Simulation summary

r2SCAN run on tetragonal Hf2Pd9Sb (P4/mmm) finished: Sb 5p electron count per atom (filled states) = 3.2, centre of gravity of the occupied Sb 5p states with respect to the Fermi energy = -4.65 eV
HSE06 + SOC run on monoclinic CuBSeS (Cc), n-type conduction finished: thermopower at 300 K for a doping level of 1e+18 cm⁻³ = -382 μV K⁻¹, thermopower at 300 K for a doping level of 1e+19 cm⁻³ = -193 μV K⁻¹, thermopower at 300 K for a doping level of 1e+20 cm⁻³ = -59 μV K⁻¹
r²SCAN+U run on tetragonal CrV2O6 (P4_2/mnm) finished: ħω_p = 0.50 eV, RMS Fermi velocity = 1.18 ×10⁵ m/s, interconnect figure of merit ρλ = 254 ×10⁻¹⁶ Ω m², lowest free-carrier plasma energy = 0.43 eV, maximum plasma energy ħω_p = 0.61 eV, figure of merit ρλ along the optimal transport axis = 179 ×10⁻¹⁶ Ω m²
PBEsol run on Zr4Sn2CN (P-3m1), neutral Zr vacancy (next to 3 N), 32-atom cell finished: electronic density of states near the Fermi level (within about 0.4 eV) = 0.403 states/eV per atom
r²SCAN with HSE06 band edges run on hexagonal MgCN2 (P6_3/mmc), vacant magnesium site, Δμ at the growth limit of lowest defect ΔH_f (remark: further charges may be stable) finished: defect formation enthalpy with the Fermi energy at midgap = 3.43 eV
DD-RSH-CAM run on MgS (R3m), P on S's site, site 3a at 0 0 0.31 (remark: further charges may be stable) finished: charge-state transition level (0/-) referenced to the VBM = 2.70 eV, charge-state transition level (0/-) under the CBM = 2.90 eV
r2SCAN run on hexagonal SrAu4Zn6(21-31) (P-6m2) finished: surface energy γ = 0.95 J/m2
r2SCAN run on Y2Cu3AuGa4 (P-4m2) finished: average net Bader charge per Y atom = 1.74 e, average net Bader charge per Cu atom = -0.58 e, average net Bader charge per Au atom = -1.14 e, average net Bader charge per Ga atom = -0.15 e
r2SCAN run on orthorhombic Nd3RuO7 (Amm2) finished: elastic stiffness C11 = 257 GPa, elastic stiffness C12 = 125 GPa, elastic stiffness C13 = 65.7 GPa, elastic stiffness C22 = 282 GPa, elastic stiffness C23 = 103 GPa, elastic stiffness C33 = 104 GPa
r2SCAN run on cubic ScHfCu2 (Fm-3m) finished: λ_dip (reflectance) = 440 nm, reflectance R(λ_dip) = 33 %
r2SCAN run on tetragonal KNaEuTaO5 (P4/nmm) finished: shear elastic modulus = 42.1 GPa, Young's modulus (Y) = 108 GPa, Poisson ratio (ν) = 0.28, D_calc = 5.95 g/cm3, inverse volume compressibility = 81.7 GPa, elastic anisotropy (universal index) = 0.66
r2SCAN run on tetragonal MgTiPdIn (P4mm) finished: magnesium electric field gradient (V_zz) = 0.20 ×10²¹ V/m², Mg-site field-gradient asymmetry parameter = 0.00, unsigned quadrupole coupling constant (QCC) of Mg = 0.953 MHz, Mg NQR frequency ν_NQR (highest line) = 0.286 MHz, titanium electric field gradient (V_zz) = 1.08 ×10²¹ V/m², Ti-site field-gradient asymmetry parameter = 0.00
r²SCAN+U run on trigonal KFeMo2O8 (P-3m1) finished: separation of the two highest valence bands in the VBM spin channel = 0.01 eV
HSE06 + SOC run on orthorhombic LaTaO4, free holes finished: (PF/τ)_max (300 K) = 18 ×10¹⁰ W/(m K² s), (PF/τ)_max (600 K) = 29 ×10¹⁰ W/(m K² s), (PF/τ)_max (900 K) = 34 ×10¹⁰ W/(m K² s)
r²SCAN+rVV10 run on tetragonal In2SbAs (P-4m2) finished: shear elastic modulus = 25 GPa, Young's modulus (Y) = 64 GPa
r2SCAN run on tetragonal Hf4NiZn3 (P4/mmm) (remark: metallic, and in good metals electrons carry most of the heat) finished: Pugh's ductility index (B/G) = 2.68, longitudinal wave velocity = 4.08 km s⁻¹, shear-wave speed c_s = 2.04 km s⁻¹, mean acoustic wave velocity = 2.28 km s⁻¹, Debye characteristic temperature = 263 K, minimum lattice thermal conductivity κ_min = 0.68 W/m-K
r2SCAN run on monoclinic AgGeSbO5 (C2/c), at T = 300 K finished: frequency ω at which the normalized cumulative κ_L of 100 nm grains reaches 50% = 88 cm^-1, frequency ω at which the normalized cumulative κ_L of 100 nm grains reaches 90% = 313 cm^-1
r²SCAN + SOC run on orthorhombic BaGe6N8 (Imm2), free holes finished: thermopower at 900 K for a doping level of 1e+18 cm⁻³ = 794 μV K⁻¹, thermopower at 900 K for a doping level of 1e+19 cm⁻³ = 596 μV K⁻¹, thermopower at 900 K for a doping level of 1e+20 cm⁻³ = 398 μV K⁻¹, thermopower at 900 K for a doping level of 1e+21 cm⁻³ = 200 μV K⁻¹
HSE06 + SOC run on Sb2OTe2 (C2/m), electrons finished: thermopower at 600 K for a doping level of 1e+18 cm⁻³ = -194 μV K⁻¹, thermopower at 600 K for a doping level of 1e+19 cm⁻³ = -316 μV K⁻¹, thermopower at 600 K for a doping level of 1e+20 cm⁻³ = -181 μV K⁻¹, thermopower at 600 K for a doping level of 1e+21 cm⁻³ = -21 μV K⁻¹
r2SCAN run on rhombohedral Y2AgF7 (R-3m) finished: high-frequency relative permittivity = 2.44, lattice contribution to the permittivity ε_latt = 7.02, refractive index n = 1.56, Δn = 0.015, sub-bandgap reflectance = 0.048, high-frequency polarizability α_∞ = 11.3 Å³ per formula unit
r2SCAN run on orthorhombic CaAu2Al (Pnma) finished: perceptual lightness L* = 81, a* value = 1, colour coordinate b* = 0.00, C*_ab = 1
HSE06 run on zincblende SiGe, vacant germanium site, ordered alloy (remark: v_Ge(0) can rearrange into a lower defect) finished: μ_spin(q = 0) = 0 Bohr magnetons
PET-OMAD-S (machine-learned potential) run on orthorhombic Pb2CdSe3 (Immm) finished: E_form = -0.50 eV per atom
r2SCAN run on orthorhombic SrMgCuGa2 (Imm2) finished: bulk modulus B = 56 GPa